compound & space group & case & theory & room-temperature resistivity [uOhm cm] \\
\hline
ZnPtRuHf & F4̄3m & - & PBEsol+SOC & 12.0 \\
Ti₆BP₂ & P6̄2m & - & r²SCAN & 25.7 \\
PdPt₂Y & P4/mmm & - & GGA-PBEsol & 13.5 \\
HfLi & P4/nmm & - & r²SCAN & 33.8 \\
SnZnZrAg & Pmmm & fixed MgZrZnSn cell & r²SCAN & 18.1 \\
Sc2InN & R-3m & - & r²SCAN & 20.0 \\
Heusler InPd₂Sc & Fm3̄m & - & r²SCAN & 17.0 \\
AlInNb₄C₂ & P6̄m2 & - & r²SCAN & 23.0 \\
CuSc₃O & Cmcm & - & r²SCAN & 110.0 \\
SnLa₄P & P4/mmm & - & r²SCAN & 48.1 \\
RuB & P-6m2 & - & GGA-PBEsol & 6.2 \\
Ir₃VCa₂ & P6₃/mmc & - & r²SCAN & 36.0 \\